[DFT (PBE)] tetragonal AlRhCaSi2 [P4/nmm]: cell volume V = 179.4 Å³, number of atoms in the cell = 10
[hybrid DFT (HSE06)] Dy2Si2O7 [C2/m]: cell volume V = 289.5 Å³, number of formula units Z = 2, volume per atom = 13.16 Å³
[DFT-LDA] γ''-iron mononitride: cell volume V (8 atoms) = 71.14 Å³
[DFT (r2SCAN)] GaGeSb2 [R-3m]: unit cell volume (hexagonal axes, Z = 3) = 286.4 Å³
[BLYP] orthorhombic potassium triniobate [Cmcm]: unit-cell volume (Z = 4) = 773.8 Å³
[r2SCAN+rVV10] monoclinic C2H2Cl4 [P2_1/c]: unit cell volume (Z = 2) = 270.9 Å³, volume per atom = 16.93 Å³
[r2SCAN+D4] LuOAt [Pmmn]: unit-cell volume (6 atoms) = 161.0 Å³
[DFT (PBE)] orthorhombic SnCo2Tm2 [Pbam]: unit cell volume (Z = 2) = 191.9 Å³
[WC] monoclinic SnMg3STeSe2 [Cm]: cell volume V (16 atoms) = 370.7 Å³
[r2SCAN+rVV10] WHf2S2Se4 [C2]: cell volume = 403.9 Å³, number of formula units Z = 2, volume per atom = 22.44 Å³
[r2SCAN+rVV10] orthorhombic AgK2P [Cmcm]: cell volume V = 438.4 Å³, number of atoms in the cell = 16
[DFT (r2SCAN)] tetragonal SnLaC [P4/nmm]: unit-cell volume (6 atoms) = 145.2 Å³, volume per atom = 24.20 Å³